Calculated properties

Sn<sub>2</sub>O<sub>3</sub> (ditin trioxide) (P2<sub>1</sub>/c, #14), biaxial ε<sub>∥</sub> = -0.75%, (001) plane by r2SCAN => lowest q = 0 optical phonon frequency ν<sub>opt</sub> (minus sign if imaginary) 67.69 cm^-1, relative permittivity ε<sub>r</sub> (electronic contribution, averaged over directions) 5.769, long-wavelength index of refraction (isotropic average) 2.402
CaAgCrCl6 (P-31c) by r2SCAN + SOC => spin magnetization μ₀M 0.16 T
Ta<sub>2</sub>RhSi<sub>2</sub> (P4/mbm, #127) by r2SCAN => V/N 15 Å3/atom
Tl<sub>3</sub>NpGe<sub>2</sub>Se<sub>6</sub> (C2/m, #12) by r2SCAN+rVV10 => shortest Ge–Se distance 2.77 Å, shortest Np–Se distance 2.80 Å, shortest Tl–Se distance 3.24 Å
K<sub>3</sub>AlAs<sub>2</sub> (P-1, #2) by r2SCAN+rVV10 => shortest Al–As distance 2.32 Å, shortest K–As distance 3.14 Å, first-neighbor distance r(K–K) 3.16 Å
RbNa<sub>2</sub>AcBr<sub>6</sub> (R3, #146) by r2SCAN+rVV10 => E<sub>form</sub> -2.0 eV atom⁻¹
BiFePtO<sub>6</sub> (P-31c, #163) by r2SCAN+U => E<sub>form</sub> -1.1 eV atom⁻¹
K2HgSnTe2Se2 (Fmm2) by r2SCAN+rVV10 => E<sub>form</sub> -0.8 eV atom⁻¹
MgPt<sub>3</sub>Si (Cm, #8) by r2SCAN => unscreened Drude plasma energy 3.48 eV, minimum unscreened plasma energy over polarizations 3.04 eV, energy of the lowest-lying plasmon 17.19 eV, plasmonic FOM (−Re ε/Im ε) at 633 nm 0.17, fraction of incident sunlight absorbed by an opaque specimen 40 %, T<sub>lum</sub> (film thickness 10 nm) 24 %
α-silver aluminium oxide, Be substituting for Al by r2SCAN with HSE06 band edges => E(0/−) - E<sub>VBM</sub> 0.16 eV, E<sub>CBM</sub> - E(0/−) 2.64 eV
chalcopyrite magnesium silicon arsenide, interstitial H atom by r2SCAN with HSE06 band edges => E(+/−) - E<sub>VBM</sub> 1.05 eV, E<sub>CBM</sub> - E(+/−) 0.75 eV
Cd<sub>2</sub>Be<sub>2</sub>STe<sub>3</sub> (P3m1, #156) by vdW-DF3-opt1 => m<sub>e</sub>* 0.16 m₀
Hf2ZrRu (P4/mmm) by r2SCAN => Hf 5d orbital occupancy per atom 2.9, DOS-weighted average of E − E<sub>F</sub> over occupied Hf 5d states -2.08 eV, Zr 4d orbital occupancy per atom 3.2, DOS-weighted average of E − E<sub>F</sub> over occupied Zr 4d states -1.18 eV, Ru 4d orbital occupancy per atom 7.4, DOS-weighted average of E − E<sub>F</sub> over occupied Ru 4d states -2.74 eV
NiSO4·H2O (C2/c), at 300 K by r2SCAN+U => 100 × F<sub>cubic</sub>/F<sub>harmonic</sub> at classical thermal displacements 14
MnSnF<sub>6</sub> (R-3, #148) by r2SCAN+U => pressure dependence ∂ν<sub>i</sub>/∂P of the highest-frequency vibration -2.9 cm-1/GPa, mode Grüneisen parameter γ of the highest optical phonon -0.06, γ<sub>min</sub> for phonon modes with ω ≥ 50 cm-1 -0.3, B<sub>0</sub> 12 GPa
AgZnNbO4 (I-4), +0.75% biaxial strain in the (001) plane by PBEsol => strain energy per atom 0.136 meV atom⁻¹, direction-averaged in-plane stress σ<sub>ip</sub> (positive for tension) 0.245 GPa
Al<sub>7</sub>As<sub>5</sub>Sb<sub>2</sub> (I-4m2, #119) by r2SCAN => lowest q = 0 optical phonon frequency ν<sub>opt</sub> (minus sign if imaginary) 51.54 cm^-1, isotropic average of the lattice thermal conductivity tensor at 300 K 39.66 W/m-K, basal-plane (⊥ c) lattice thermal conductivity at T = 300 K 47.97 W/m-K, average κ<sub>L</sub> at 300 K (isotopically pure) 40.26 W/m-K
Hf<sub>3</sub>Co<sub>2</sub> (C2/m, #12) by r2SCAN => orbital-resolved DOS at E<sub>F</sub> for Hf 5d (eV⁻¹ per Hf atom) 0.67, orbital-resolved DOS at E<sub>F</sub> for Co 3d (eV⁻¹ per Co atom) 0.40
CsCaCrCl<sub>6</sub> (P312, #149) by r2SCAN+U+rVV10 => VB effective density of states at 300 K 5.2e+20 cm^-3, ΔE to next VB (same spin) 0.00 eV, E<sub>VBM</sub> − E<sub>VBM</sub>(opposite spin) 0.29 eV
ferroelectric orthorhombic hafnium(IV) oxide by r2SCAN (remark: signs depend on the cell's orientation) => d<sub>33</sub> (SHG) 6.80 pm/V, d<sub>31</sub> (SHG) -4.29 pm/V, d<sub>32</sub> (SHG) -2.54 pm/V
Cd<sub>2</sub>ZnSe<sub>3</sub> (Cc, #9) by derived from AMSET without the carriers' screening of phonons (r2SCAN's bands fitted to HSE06's, with spin-orbit coupling), and from the phonons' Boltzmann equation (r2SCAN+rVV10) => dimensionless figure of merit at 600 K, optimized over hole concentration, with the phonon thermal conductivity scaled from 300 K 0.247
NaSrVO<sub>4</sub> (Cmcm, #63) by the RPA on the volume (on PBEsol's orbitals) => V<sub>0</sub> (RPA) 15.44 Å3/atom
tetragonal CeAg₂Si₂ (I4/mmm) by r2SCAN => plasma frequency 3.54 eV, Fermi-surface rms average of v<sub>F</sub> 5.87 ×10⁵ m/s, product of electrical resistivity ρ and carrier mean free path λ 23.6 ×10⁻¹⁶ Ω m², minimum plasma energy ħω_p 3.32 eV, ω<sub>p</sub>,max 3.65 eV, resistivity × MFP along the best axis 23.1 ×10⁻¹⁶ Ω m²
Ba<sub>2</sub>NdBiO<sub>6</sub> (C2/m, #12), (1 1 -1) slab, terminated by Ba<sub>2</sub>O over O, from the bulk band edges by r2SCAN (remark: 4f levels left out) => E<sub>vac</sub> − E<sub>VBM</sub> 4.3 eV
Pnma ZrGe(010) on a R-3 MgPdF<sub>6</sub>(01-12) substrate by r2SCAN+rVV10 (remark: this method failed a lab check: work of separation) => interface separation energy 6.03 J m-2
TaFeRhPt (Pmmm, #47) by r2SCAN => logarithmic volume derivative of the magnetic moment 1.21, bulk modulus 246 GPa
Y<sub>3</sub>RuAl<sub>3</sub>Si<sub>2</sub> (P-62m, #189) by r2SCAN => R(450 nm) 51 %, R(550 nm) 46 %, R(633 nm) 47 %, R(650 nm) 48 %
WMoO<sub>6</sub> (Amm2, #38), free holes by r2SCAN + SOC => (PF/τ)_max (300 K) 32 ×10¹⁰ W/(m K² s), (PF/τ)_max (600 K) 62 ×10¹⁰ W/(m K² s), (PF/τ)_max (900 K) 83 ×10¹⁰ W/(m K² s)
LaBr2Cl (P21/m) by r2SCAN+rVV10 => ratio of bulk to shear moduli (K/G) 1.96, speed of sound (longitudinal) 3.52 km/s, shear sound velocity 1.94 km/s, average speed of sound 2.16 km/s, Debye temperature T<sub>D</sub> 209 K, minimum lattice thermal conductivity κ<sub>min</sub> 0.43 W/m-K
BeZnSn<sub>2</sub>As<sub>4</sub> (I-42m, #121) by HSE06 + SOC => undoped a-axis Seebeck coefficient at 600 K -315 μV/K, undoped a-axis Seebeck coefficient at 900 K -251 μV/K, c-axis Seebeck coefficient α<sub>c</sub> (undoped, T = 600 K) -359 μV/K, c-axis Seebeck coefficient α<sub>c</sub> (undoped, T = 900 K) -242 μV/K
CdMg<sub>3</sub>S<sub>4</sub> (R-3m, #166) by PBEsol => V/N 18 Å3/atom
Sc<sub>3</sub>In<sub>2</sub>Ga (P4/mmm, #123) by r2SCAN => single-crystal elastic constant C11 101 GPa, single-crystal elastic constant C12 58.0 GPa, single-crystal elastic constant C13 61.3 GPa, single-crystal elastic constant C33 115 GPa, single-crystal elastic constant C44 62.8 GPa, single-crystal elastic constant C66 52.2 GPa